First-principles data

[SevenNet-l3i5 (machine-learned potential)] α-gallium(III) arsenate: unit-cell volume (18 atoms) = 263.2 Å³